compound & symmetry & method & spin-splitting energy ΔE (VB) [meV] & valence-band spin-splitting coefficient α [eV Å] & spin splitting Δ_CB [meV] & CB spin-splitting coefficient α [eV Å] \\
\hline
C₈H₁₆N₆S₂ & C2/c, #15 & r2SCAN + spin-orbit coupling & 0.00 & 0.00 & 0.00 & 0.00 \\